DFT results

When substitutional La on the Y site (La$_{Y}$) in melt-quenched amorphous O$_{60}$Y$_{40}$ is calculated with HSE06 (remark: this method missed its lab check; a learned potential made the glass; only 2 of 6 sites gave a value), the trap level σ over sites (vertical transition +1 → 0, energies from E$_{v}$) is 0.26 eV.

When substitutional Ge on the La site (Ge$_{La}$) in melt-quenched amorphous Al$_{20}$La$_{20}$O$_{60}$ is calculated with HSE06 (remark: this method missed its lab check; a learned potential made the glass), the trap level σ over sites (vertical transition 0 → +1, energies from E$_{v}$) is 0.62 eV, the trap level σ over sites (vertical transition 0 → -1, energies from E$_{v}$) is 0.44 eV and the trap level σ over sites (vertical transition -1 → 0, energies from E$_{v}$) is 0.33 eV.

We ran HSE06 on an O interstitial (O$_{i}$) in melt-quenched amorphous N$_{40}$O$_{20}$Si$_{40}$ (remark: this method missed its lab check in oxides; a learned potential made the glass; only 3 of 6 sites gave a value) and found that its trap level σ over sites (vertical transition +1 → 0, energies from E$_{v}$) is 0.61 eV.

When substitutional Se on the Al site (Se$_{Al}$) in melt-quenched amorphous Al$_{40}$O$_{60}$ is calculated with HSE06 (remark: this method missed its lab check; a learned potential made the glass), the trap level σ over sites (vertical transition +3 → +2, energies from E$_{v}$) is 1.04 eV, the trap level σ over sites (vertical transition +2 → +1, energies from E$_{v}$) is 0.44 eV and the trap level σ over sites (vertical transition 0 → +1, energies from E$_{v}$) is 0.49 eV.

We ran HSE06 on substitutional Se on the Hf site (Se$_{Hf}$) in melt-quenched amorphous Hf$_{33.33}$O$_{66.67}$ (remark: this method missed its lab check; a learned potential made the glass) and found that its trap level σ over sites (vertical transition +2 → +1, energies from E$_{v}$) is 0.36 eV, its trap level σ over sites (vertical transition +1 → 0, energies from E$_{v}$) is 0.34 eV and its trap level σ over sites (vertical transition -1 → 0, energies from E$_{v}$) is 0.41 eV.

We ran HSE06 on substitutional Zr on the Al site (Zr$_{Al}$) in melt-quenched amorphous Al$_{50}$N$_{50}$ (remark: this method missed its lab check in oxides; a learned potential made the glass; only 3 of 6 sites gave a value; often inside a band) and found that its trap level σ over sites (vertical transition +1 → 0, energies from E$_{v}$) is 0.22 eV.

When Se_In in O-In-Ga-Zn glass (14.3 at.% In, 14.3 at.% Ga and 14.3 at.% Zn, balance O) is calculated with HSE06 (remark: this method missed its lab check; a learned potential made the glass), the trap level σ over sites (vertical transition +2 → +1, energies from E$_{v}$) is 0.27 eV and the trap level σ over sites (vertical transition 0 → +1, energies from E$_{v}$) is 0.33 eV.

When a Si-on-O antisite (Si$_{O}$) in melt-quenched amorphous Hf$_{18.18}$N$_{18.18}$O$_{45.45}$Si$_{18.18}$ is calculated with HSE06 (remark: this method missed its lab check in oxides; a learned potential made the glass; often inside a band), the trap level σ over sites (vertical transition -1 → -2, energies from E$_{v}$) is 0.25 eV.

We ran HSE06 on substitutional Ga on the Ti site (Ga$_{Ti}$) in melt-quenched amorphous O$_{66.67}$Ti$_{33.33}$ (remark: this method missed its lab check; a learned potential made the glass; only 3 of 6 sites gave a value) and found that its trap level σ over sites (vertical transition 0 → -1, energies from E$_{v}$) is 0.22 eV.

We ran HSE06 on substitutional C on the O site (C$_{O}$) in melt-quenched amorphous Al$_{25}$Hf$_{12.5}$O$_{62.5}$ (remark: this method missed its lab check; a learned potential made the glass) and found that its trap level σ over sites (vertical transition +2 → +1, energies from E$_{v}$) is 0.58 eV, its trap level σ over sites (vertical transition +1 → +2, energies from E$_{v}$) is 0.39 eV, its trap level σ over sites (vertical transition +1 → 0, energies from E$_{v}$) is 0.63 eV, its trap level σ over sites (vertical transition 0 → +1, energies from E$_{v}$) is 0.63 eV, its trap level σ over sites (vertical transition -1 → 0, energies from E$_{v}$) is 0.26 eV and its trap level σ over sites (vertical transition -1 → -2, energies from E$_{v}$) is 0.68 eV.

We ran HSE06 on substitutional C on the O site (C$_{O}$) in melt-quenched amorphous O$_{60}$Sn$_{20}$Zn$_{20}$ (remark: this method missed its lab check; a learned potential made the glass; only 3 of 6 sites gave a value) and found that its trap level σ over sites (vertical transition -1 → 0, energies from E$_{v}$) is 0.28 eV.

We ran HSE06 on interstitial O in amorphous SrTiO3 (remark: this method missed its lab check; a learned potential made the glass; only 2 of 6 sites gave a value) and found that its trap level σ over sites (vertical transition -1 → 0, energies from E$_{v}$) is 0.17 eV.

When substitutional As on the Al site (As$_{Al}$) in melt-quenched amorphous Al$_{25}$O$_{62.5}$Si$_{12.5}$ is calculated with HSE06 (remark: this method missed its lab check; a learned potential made the glass; HSE06 spreads holes too much in silica), the trap level σ over sites (vertical transition +2 → +1, energies from E$_{v}$) is 0.44 eV, the trap level σ over sites (vertical transition +1 → 0, energies from E$_{v}$) is 0.81 eV, the trap level σ over sites (vertical transition 0 → +1, energies from E$_{v}$) is 0.46 eV and the trap level σ over sites (vertical transition -1 → 0, energies from E$_{v}$) is 0.45 eV.

We ran HSE06 on Si on O's site in amorphous SiO2 (remark: this method missed its lab check; a learned potential made the glass; HSE06 spreads holes too much in silica) and found that its trap level σ over sites (vertical transition +2 → +1, energies from E$_{v}$) is 0.87 eV, its trap level σ over sites (vertical transition +1 → +2, energies from E$_{v}$) is 0.50 eV, its trap level σ over sites (vertical transition +1 → 0, energies from E$_{v}$) is 0.31 eV, its trap level σ over sites (vertical transition 0 → +1, energies from E$_{v}$) is 0.57 eV, its trap level σ over sites (vertical transition -1 → 0, energies from E$_{v}$) is 0.34 eV and its trap level σ over sites (vertical transition -2 → -1, energies from E$_{v}$) is 0.42 eV.

When substitutional Se on the O site (Se$_{O}$) in melt-quenched amorphous O$_{66.67}$Zr$_{33.33}$ is calculated with HSE06 (remark: this method missed its lab check; a learned potential made the glass; only 3 of 6 sites gave a value), the trap level σ over sites (vertical transition -1 → 0, energies from E$_{v}$) is 0.58 eV.

When an interstitial Cl atom (Cl$_{i}$) in melt-quenched amorphous O$_{66.67}$Si$_{16.67}$Zr$_{16.67}$ is calculated with HSE06 (remark: this method missed its lab check; a learned potential made the glass; only 3 of 6 sites gave a value), the trap level σ over sites (vertical transition +1 → 0, energies from E$_{v}$) is 0.10 eV and the trap level σ over sites (vertical transition -1 → 0, energies from E$_{v}$) is 0.17 eV.

We ran HSE06 on substitutional N on the O site (N$_{O}$) in melt-quenched amorphous Hf$_{16.67}$O$_{66.67}$Si$_{16.67}$ (remark: this method missed its lab check; a learned potential made the glass) and found that its trap level σ over sites (vertical transition 0 → -1, energies from E$_{v}$) is 0.21 eV and its trap level σ over sites (vertical transition -1 → 0, energies from E$_{v}$) is 0.35 eV.

When N on O's site in amorphous La2Hf2O7 is calculated with HSE06 (remark: this method missed its lab check; a learned potential made the glass), the trap level σ over sites (vertical transition 0 → +1, energies from E$_{v}$) is 0.29 eV, the trap level σ over sites (vertical transition 0 → -1, energies from E$_{v}$) is 0.42 eV and the trap level σ over sites (vertical transition -1 → 0, energies from E$_{v}$) is 0.38 eV.

When N on O's site in amorphous MgAl2O4 is calculated with HSE06 (remark: this method missed its lab check; a learned potential made the glass), the trap level σ over sites (vertical transition 0 → -1, energies from E$_{v}$) is 0.39 eV and the trap level σ over sites (vertical transition -1 → 0, energies from E$_{v}$) is 0.47 eV.